1. Rb4PdBr2 in #122: DFT-HSE06 theoretical E_g^dir 1.93 eV
2. InGaO3 in #161: DFT-HSE06 theoretical E_g^dir 3.54 eV, crystal density 7.04 g/cc, E_hull (compound itself excluded from the hull) 61 meV/atom [experiment: InGaO3 (β-Ga2O3 type, C2/m): band gap = 3.3 eV (approximate)]